Calculated properties

Cs4Ca4AsPSb2 (I4mm) / r2SCAN-L / conventional cell volume 940.5 Å³ / number of formula units Z 2
GdZnI5 (P4/n) / r2SCAN+rVV10 / conventional cell volume (14 atoms) 547.8 Å³ / volume per atom 39.13 Å³